{"formula": "AlB5N6", "sg": "P3m1", "case": "under an applied pressure of 2.5 GPa", "xc": "r2SCAN", "lowest q = 0 optical phonon frequency ν_opt (minus sign if imaginary) [1/cm]": 163.1, "average lattice thermal conductivity at 300 K [W/(m·K)]": 222.6, "κL perpendicular to c at 300 K [W/(m·K)]": 286.9, "κl,avg (300 K, no isotope scattering) [W/(m·K)]": 280.5}
{"formula": "amorphous C:H (74 at.% C and 26 at.% H, ρ = 2.630 g/cm³)", "xc": "r2SCAN+rVV10", "remark": "a learned potential made the glass; the glass is under strong stress", "harmonic heat capacity at 100 K [kJ/(kg K)]": 0.0849, "harmonic heat capacity at 150 K [kJ/(kg K)]": 0.214, "harmonic heat capacity at 200 K [kJ/(kg K)]": 0.376, "harmonic heat capacity at 250 K [kJ/(kg K)]": 0.557, "harmonic heat capacity at 300 K [kJ/(kg K)]": 0.744, "harmonic heat capacity at 400 K [kJ/(kg K)]": 1.10}